Computed values

* cobalt aluminate in Fd-3m, calculated at 600 K: r2SCAN+U upper cut-off frequency enclosing 50% of the integrated spectral thermal conductivity κ(ω) for 100 nm grains 134 1/cm, upper cut-off frequency enclosing 90% of the integrated spectral thermal conductivity κ(ω) for 100 nm grains 400 1/cm
* pyrochlore manganese pyroantimonate, calculated at 300 K: r2SCAN+U upper cut-off frequency enclosing 50% of the integrated spectral thermal conductivity κ(ω) for 100 nm grains 67 1/cm, upper cut-off frequency enclosing 90% of the integrated spectral thermal conductivity κ(ω) for 100 nm grains 434 1/cm
* CdAl4O7 in C2/c, calculated at 300 K: DFT-r2SCAN upper cut-off frequency enclosing 50% of the integrated spectral thermal conductivity κ(ω) for 100 nm grains 109 1/cm, upper cut-off frequency enclosing 90% of the integrated spectral thermal conductivity κ(ω) for 100 nm grains 373 1/cm
* K2PaSe3 in C2/m, calculated at 300 K: r2SCAN+rVV10 upper cut-off frequency enclosing 50% of the integrated spectral thermal conductivity κ(ω) for 100 nm grains 42 1/cm, upper cut-off frequency enclosing 90% of the integrated spectral thermal conductivity κ(ω) for 100 nm grains 104 1/cm
* indium tantalate in Pnc2, calculated at 600 K: DFT-r2SCAN upper cut-off frequency enclosing 50% of the integrated spectral thermal conductivity κ(ω) for 100 nm grains 79 1/cm, upper cut-off frequency enclosing 90% of the integrated spectral thermal conductivity κ(ω) for 100 nm grains 257 1/cm
* copper(II) hexafluorotitanate in P-1, calculated at 300 K: DFT-r2SCAN upper cut-off frequency enclosing 50% of the integrated spectral thermal conductivity κ(ω) for 100 nm grains 73 1/cm, upper cut-off frequency enclosing 90% of the integrated spectral thermal conductivity κ(ω) for 100 nm grains 383 1/cm
* RhNbO4 in P2/c, calculated at 300 K: DFT-r2SCAN upper cut-off frequency enclosing 50% of the integrated spectral thermal conductivity κ(ω) for 100 nm grains 113 1/cm, upper cut-off frequency enclosing 90% of the integrated spectral thermal conductivity κ(ω) for 100 nm grains 273 1/cm
* SnRuSbO6 in P42nm, calculated at 600 K: DFT-r2SCAN upper cut-off frequency enclosing 50% of the integrated spectral thermal conductivity κ(ω) for 100 nm grains 110 1/cm, upper cut-off frequency enclosing 90% of the integrated spectral thermal conductivity κ(ω) for 100 nm grains 243 1/cm
* RbLuBeF6 in P21/m, calculated at 600 K: DFT-r2SCAN upper cut-off frequency enclosing 50% of the integrated spectral thermal conductivity κ(ω) for 100 nm grains 47 1/cm, upper cut-off frequency enclosing 90% of the integrated spectral thermal conductivity κ(ω) for 100 nm grains 272 1/cm
* TiFeRuGe in F-43m, calculated at 600 K: DFT-r2SCAN upper cut-off frequency enclosing 50% of the integrated spectral thermal conductivity κ(ω) for 100 nm grains 140 1/cm, upper cut-off frequency enclosing 90% of the integrated spectral thermal conductivity κ(ω) for 100 nm grains 251 1/cm
* K3Y2ScS6 in C2/m, calculated at 300 K: r2SCAN+rVV10 upper cut-off frequency enclosing 50% of the integrated spectral thermal conductivity κ(ω) for 100 nm grains 75 1/cm, upper cut-off frequency enclosing 90% of the integrated spectral thermal conductivity κ(ω) for 100 nm grains 161 1/cm
* half-Heusler TiIrSb in F-43m, calculated at 600 K: DFT-r2SCAN upper cut-off frequency enclosing 50% of the integrated spectral thermal conductivity κ(ω) for 100 nm grains 82 1/cm, upper cut-off frequency enclosing 90% of the integrated spectral thermal conductivity κ(ω) for 100 nm grains 169 1/cm